intermetallic BaCa2MgAu4 [R-3m, No. 166] was studied in r²SCAN, where its energy above hull equals 75 meV/atom, its cohesive energy equals 3.42 eV/atom, its states at Fermi level equals 0.57 per eV per atom, its unenhanced Sommerfeld coefficient equals 10.80 mJ/(mol K²), its density equals 8.37 g/cm³ and its formation energy with spin-orbit coupling equals -0.716 eV/atom.

Within r²SCAN, intermetallic Y3MgAg4 [P4/mmm, No. 123] is found to have an energy above hull of 34 meV/atom, a cohesive energy of 3.47 eV/atom, a states at Fermi level of 0.67 per eV per atom, an unenhanced Sommerfeld coefficient of 12.56 mJ/(mol K²) and a density of 6.65 g/cm³.

YCo2SiAs [I4mm] (on the lattice of YCo2SiP) was studied in PBEsol+DMFT, where its electronic heat capacity coefficient γ equals 14.010 mJ/(mol K²).

CuInPoSe [I212121, No. 24] was studied in r2SCAN+rVV10, where its energy above hull equals 60 meV/atom, its cohesive energy equals 3.28 eV/atom, its states at Fermi level equals 0.004 per eV per atom, its unenhanced Sommerfeld coefficient equals 0.04 mJ/(mol K²), its density equals 6.83 g/cm³ and its formation energy with spin-orbit coupling equals -0.255 eV/atom.

When GeO2 (amorphous) is measured, the linear thermal expansion coefficient is 6 10⁻⁶/K (glass). When GeO2 (phase not stated) is measured, the heat capacity is 52.1 J/(mol K) (298 K) and the standard entropy is 55.3 J/(mol K) (298 K). When GeO2 (rutile, P42/mnm) is measured, the Grüneisen parameter is 1.166 (293 K, thermal, from Hill average bulk modulus, ultrasonic pulse). pyrite-type germania (GeO2) was studied in r²SCAN, where its lowest optical phonon at the zone centre (negative if imaginary) equals 198.4 cm⁻¹, its mean linear thermal expansion coefficient at 300 K equals 5.628 10⁻⁶/K, its mean Grüneisen parameter at 300 K equals 1.451, its heat capacity at constant pressure at 300 K equals 51.30 J/(mol K) and its entropy at 298.15 K equals 39.75 J/(mol K).

Within r2SCAN+rVV10, harmonic, Mg6Be24Se25S5 [P-4m2] (element: Mg) is found to have a ratio of the lowest phonon gap's upper edge to its lower (1 if there is no gap) by r2SCAN of 1, a zero-point energy by r2SCAN of 57.3 meV per atom, a vibrational entropy at 298 K by r2SCAN of 1362 J/(mol K), a mean frequency of Mg's vibrations by r2SCAN of 277 cm⁻¹ and a mean force constant of Mg by r2SCAN with dispersion forces of 130 N/m.

In experiments on TiNbMoAl (bcc, Im-3m), the density is 6.5 g/cm³. Within r²SCAN, TiNbMoAl [F-43m] is found to have an energy above hull of 47 meV/atom, a cohesive energy of 5.37 eV/atom, a states at Fermi level of 0.13 per eV per atom, an unenhanced Sommerfeld coefficient of 1.28 mJ/(mol K²) and a density of 6.70 g/cm³.

Within r²SCAN, Na2S4O6·2H2O [C2, No. 5] is found to have an isochoric heat capacity (50 K) of 76 J/(mol K), an isochoric heat capacity (100 K) of 151 J/(mol K), an isochoric heat capacity (200 K) of 241 J/(mol K), an isochoric heat capacity (298 K) of 292 J/(mol K), an isochoric heat capacity (600 K) of 364 J/(mol K) and an isochoric heat capacity (1000 K) of 398 J/(mol K).

Within PBEsol+DMFT, intermetallic MoCr2Al [Fm-3m, No. 225] is found to have an electronic heat capacity coefficient γ of 32.736 mJ/(mol K²).

Within r²SCAN, intermetallic YTaSn [P4/nmm, No. 129] is found to have an energy above hull of 107 meV/atom, a cohesive energy of 5.58 eV/atom, a states at Fermi level of 0.39 per eV per atom, an unenhanced Sommerfeld coefficient of 2.76 mJ/(mol K²), a density of 9.04 g/cm³ and a formation energy with spin-orbit coupling of -0.472 eV/atom.

the barium copper gold antimonide Ba2CuAuSb2 [P-6m2, No. 187] was studied in r2SCAN+rVV10, where its energy above hull equals 11 meV/atom, its cohesive energy equals 3.94 eV/atom, its states at Fermi level equals 0.05 per eV per atom, its unenhanced Sommerfeld coefficient equals 0.66 mJ/(mol K²), its density equals 7.23 g/cm³ and its formation energy with spin-orbit coupling equals -0.941 eV/atom.

Within PBEsol+DMFT, Nb3Co2Al3 [P-62m] (on the lattice of Nb3Co2In3) is found to have an electronic heat capacity coefficient γ of 36.216 mJ/(mol K²).

Within PBEsol+DMFT, NiTe (nickel(II) telluride) [I4/m, No. 87] is found to have an electronic heat capacity coefficient γ of 4.178 mJ/(mol K²).

AgCu2AlSe4 [I-42m] was studied in r²SCAN, where its energy above hull equals 47 meV/atom, its cohesive energy equals 3.47 eV/atom, its states at Fermi level equals 0.80 per eV per atom, its unenhanced Sommerfeld coefficient equals 15.12 mJ/(mol K²) and its density equals 5.37 g/cm³.

L12 TiPd3 was studied in PBEsol+DMFT, where its electronic heat capacity coefficient γ equals 3.952 mJ/(mol K²).

Within r²SCAN, intermetallic Sr3In3Sn2 [Cmcm, No. 63] is found to have an energy above hull of 84 meV/atom, a cohesive energy of 2.97 eV/atom, a states at Fermi level of 0.50 per eV per atom, an unenhanced Sommerfeld coefficient of 9.44 mJ/(mol K²), a density of 5.55 g/cm³ and a formation energy with spin-orbit coupling of -0.589 eV/atom.

Within r2SCAN+rVV10, Y4AgTe2Se [P2/m] is found to have an energy above hull of 47 meV/atom, a cohesive energy of 4.88 eV/atom, a states at Fermi level of 0.58 per eV per atom, an unenhanced Sommerfeld coefficient of 10.96 mJ/(mol K²), a density of 6.13 g/cm³ and a formation energy with spin-orbit coupling of -1.348 eV/atom.

intermetallic TaMnGa [Imma, No. 74] was studied in r²SCAN, where its energy above hull equals 17 meV/atom, its cohesive energy equals 4.94 eV/atom, its states at Fermi level equals 0.31 per eV per atom, its unenhanced Sommerfeld coefficient equals 2.16 mJ/(mol K²), its density equals 11.38 g/cm³ and its formation energy with spin-orbit coupling equals -0.264 eV/atom.

intermetallic Ba2InSn2 [C2/m, No. 12] was studied in r²SCAN, where its energy above hull equals 34 meV/atom, its cohesive energy equals 3.32 eV/atom, its states at Fermi level equals 0.17 per eV per atom, its unenhanced Sommerfeld coefficient equals 1.95 mJ/(mol K²), its density equals 5.78 g/cm³ and its formation energy with spin-orbit coupling equals -0.729 eV/atom.

Within PBEsol+DMFT, intermetallic ScTiInAl [I4/mmm, No. 139] is found to have an electronic heat capacity coefficient γ of 23.736 mJ/(mol K²).

intermetallic Mo2CoNi4Cu [P4/mmm, No. 123] was studied in PBEsol+DMFT, where its electronic heat capacity coefficient γ equals 60.416 mJ/(mol K²).

Within r²SCAN, intermetallic Zr2PtAu3 [P4mm, No. 99] is found to have an energy above hull of 0.0 meV/atom, a cohesive energy of 5.37 eV/atom, a states at Fermi level of 0.33 per eV per atom, an unenhanced Sommerfeld coefficient of 4.74 mJ/(mol K²), a density of 14.58 g/cm³ and a formation energy with spin-orbit coupling of -0.827 eV/atom.

intermetallic MgNbRhZn [F-43m, No. 216] was studied in r²SCAN, where its energy above hull equals 87 meV/atom, its cohesive energy equals 4.09 eV/atom, its states at Fermi level equals 0.12 per eV per atom, its unenhanced Sommerfeld coefficient equals 1.08 mJ/(mol K²) and its density equals 7.60 g/cm³.

Within PBEsol+DMFT, NiOBr [Pmmn, No. 59] is found to have an electronic heat capacity coefficient γ of 18.798 mJ/(mol K²).